1. CuZnAuSiTe4 (I-4), temperature: 600, bands: hse06, carriers: holes, doping: 19: derived from AMSET without the carriers' screening of phonons (r2SCAN's bands fitted to HSE06's, with spin-orbit coupling), and from the phonons' Boltzmann equation (r2SCAN) dimensionless figure of merit at 600 K, optimized over hole concentration, with the phonon thermal conductivity scaled from 300 K 1.13